Simulation summary

## Ca2RhCu3 (R-3m, #166)
r²SCAN results
unscreened plasma energy of free electrons: 4.07 eV
lowest plasmon: 9.91 eV
plasmonic quality −ε1/ε2 at 633 nm: 0.37
sunlight absorbed by an opaque piece: 37 %
daylight through a 10 nm film: 24 %
width of hyperbolic range: 0.00 eV

## Bi4As3Se (Pm, #6)
r2SCAN+rVV10 results
unscreened plasma energy of free electrons: 4.43 eV
least unscreened plasma energy over polarisations: 3.65 eV
plasmonic quality −ε1/ε2 at 633 nm: 0.43
sunlight absorbed by an opaque piece: 29 %
daylight through a 10 nm film: 8 %
mean interband ε2 from 800 to 2500 nm: 48

## BaIr4Bi12 (Im-3, #204)
r2SCAN+rVV10 results
unscreened plasma energy of free electrons: 2.46 eV
lowest plasmon: 13.82 eV
sunlight absorbed by an opaque piece: 43 %
daylight through a 10 nm film: 14 %
mean interband ε2 from 800 to 2500 nm: 23

## Ta2Nb5Pd2 (P-1, #2)
r²SCAN results
unscreened plasma energy of free electrons: 4.16 eV
least unscreened plasma energy over polarisations: 3.83 eV
lowest plasmon: 13.01 eV
plasmonic quality −ε1/ε2 at 633 nm: 0.36
sunlight absorbed by an opaque piece: 32 %
daylight through a 10 nm film: 18 %

## Mg12In3Sn (P4/mmm, #123)
r²SCAN results
unscreened plasma energy of free electrons: 7.01 eV
least unscreened plasma energy over polarisations: 6.59 eV
lowest plasmon: 11.65 eV
plasmonic quality −ε1/ε2 at 633 nm: 1.2
sunlight absorbed by an opaque piece: 19 %
daylight through a 10 nm film: 17 %

## SrCaRuO4 (I4mm)
r²SCAN results
unscreened plasma energy of free electrons: 2.51 eV
least unscreened plasma energy over polarisations: 0.62 eV
lowest plasmon: 1.34 eV
width of clear window above plasmon: 0.89 eV
sunlight absorbed by an opaque piece: 73 %
daylight through a 10 nm film: 82 %

## Y3Cu2Al7 (R-3m, #166)
r²SCAN results
unscreened plasma energy of free electrons: 3.82 eV
least unscreened plasma energy over polarisations: 3.49 eV
lowest plasmon: 14.76 eV
sunlight absorbed by an opaque piece: 41 %
daylight through a 10 nm film: 15 %
width of hyperbolic range: 0.00 eV

## Sc3Cu4Zn2 (C2/m, #12)
r²SCAN results
unscreened plasma energy of free electrons: 3.93 eV
least unscreened plasma energy over polarisations: 3.14 eV
lowest plasmon: 13.05 eV
plasmonic quality −ε1/ε2 at 633 nm: 0.87
sunlight absorbed by an opaque piece: 33 %
daylight through a 10 nm film: 38 %

## YZrNi8B2 (P6/mmm, #191)
r²SCAN results
unscreened plasma energy of free electrons: 3.41 eV
least unscreened plasma energy over polarisations: 2.67 eV
lowest plasmon: 8.88 eV
plasmonic quality −ε1/ε2 at 633 nm: 0.26
sunlight absorbed by an opaque piece: 35 %
daylight through a 10 nm film: 20 %

## Y6Pd5Au (Immm, #71)
r²SCAN results
unscreened plasma energy of free electrons: 5.86 eV
least unscreened plasma energy over polarisations: 5.63 eV
lowest plasmon: 11.11 eV
plasmonic quality −ε1/ε2 at 633 nm: 0.66
sunlight absorbed by an opaque piece: 39 %
daylight through a 10 nm film: 51 %

## Hf2MoCo (P4/mmm, #123)
r²SCAN results
unscreened plasma energy of free electrons: 4.67 eV
least unscreened plasma energy over polarisations: 3.40 eV
lowest plasmon: 12.97 eV
sunlight absorbed by an opaque piece: 41 %
daylight through a 10 nm film: 25 %
width of hyperbolic range: 0.00 eV

## ZnAl2 (Pnma)
r²SCAN results
unscreened plasma energy of free electrons: 11.08 eV
least unscreened plasma energy over polarisations: 10.79 eV
lowest plasmon: 15.54 eV
plasmonic quality −ε1/ε2 at 633 nm: 0.74
sunlight absorbed by an opaque piece: 12 %
daylight through a 10 nm film: 7 %

## ScTi2W (P4/mmm, #123)
r²SCAN results
unscreened plasma energy of free electrons: 3.85 eV
least unscreened plasma energy over polarisations: 3.29 eV
lowest plasmon: 13.48 eV
sunlight absorbed by an opaque piece: 45 %
daylight through a 10 nm film: 22 %
width of hyperbolic range: 0.00 eV

## In3S4 (Fd-3m, #227)
r²SCAN results
unscreened plasma energy of free electrons: 3.55 eV
lowest plasmon: 1.43 eV
width of clear window above plasmon: 1.24 eV
sunlight absorbed by an opaque piece: 64 %
daylight through a 10 nm film: 90 %
mean interband ε2 from 800 to 2500 nm: 1.9

## CaAgZn (C2/m, #12)
r²SCAN results
unscreened plasma energy of free electrons: 5.13 eV
least unscreened plasma energy over polarisations: 4.36 eV
lowest plasmon: 9.29 eV
plasmonic quality −ε1/ε2 at 633 nm: 0.82
sunlight absorbed by an opaque piece: 27 %
daylight through a 10 nm film: 30 %

## Pt5SnP (P4/mmm, #123)
r²SCAN results
unscreened plasma energy of free electrons: 4.16 eV
least unscreened plasma energy over polarisations: 3.88 eV
sunlight absorbed by an opaque piece: 44 %
daylight through a 10 nm film: 18 %
mean interband ε2 from 800 to 2500 nm: 29

## Ti3TaMn2 (P4/mmm, #123)
r²SCAN results
unscreened plasma energy of free electrons: 4.82 eV
least unscreened plasma energy over polarisations: 3.05 eV
lowest plasmon: 10.86 eV
sunlight absorbed by an opaque piece: 41 %
daylight through a 10 nm film: 21 %
width of hyperbolic range: 0.00 eV

## Ag2InGa3 (R-3m, #166)
r²SCAN results
unscreened plasma energy of free electrons: 6.96 eV
least unscreened plasma energy over polarisations: 6.28 eV
lowest plasmon: 11.62 eV
plasmonic quality −ε1/ε2 at 633 nm: 1.5
sunlight absorbed by an opaque piece: 16 %
daylight through a 10 nm film: 14 %

## Sc8P3S4 (C2/m)
r²SCAN results
unscreened plasma energy of free electrons: 3.02 eV
least unscreened plasma energy over polarisations: 2.87 eV
lowest plasmon: 18.47 eV
sunlight absorbed by an opaque piece: 51 %
daylight through a 10 nm film: 56 %
width of hyperbolic range: 0.00 eV

## RuRh2Al8 (Immm, #71)
r²SCAN results
unscreened plasma energy of free electrons: 3.66 eV
least unscreened plasma energy over polarisations: 3.00 eV
lowest plasmon: 18.51 eV
sunlight absorbed by an opaque piece: 53 %
daylight through a 10 nm film: 30 %
width of hyperbolic range: 0.00 eV

## SrAg6In6 (Immm, #71)
r²SCAN results
unscreened plasma energy of free electrons: 4.92 eV
least unscreened plasma energy over polarisations: 4.43 eV
lowest plasmon: 9.77 eV
plasmonic quality −ε1/ε2 at 633 nm: 0.88
sunlight absorbed by an opaque piece: 26 %
daylight through a 10 nm film: 20 %

## NbVCoPt (Pmmm)
r²SCAN results
unscreened plasma energy of free electrons: 4.44 eV
lowest plasmon: 13.57 eV
plasmonic quality −ε1/ε2 at 633 nm: 0.08
sunlight absorbed by an opaque piece: 36 %
daylight through a 10 nm film: 16 %
mean interband ε2 from 800 to 2500 nm: 55

## CrPt2Sn4 (R-3m, #166)
r²SCAN results
unscreened plasma energy of free electrons: 5.18 eV
least unscreened plasma energy over polarisations: 3.77 eV
lowest plasmon: 14.53 eV
sunlight absorbed by an opaque piece: 39 %
daylight through a 10 nm film: 20 %
width of hyperbolic range: 0.00 eV

## Ca2Ni3ZnGe4 (P-4m2, #115)
r²SCAN results
unscreened plasma energy of free electrons: 5.06 eV
least unscreened plasma energy over polarisations: 4.10 eV
lowest plasmon: 15.32 eV
plasmonic quality −ε1/ε2 at 633 nm: 0.51
sunlight absorbed by an opaque piece: 38 %
daylight through a 10 nm film: 43 %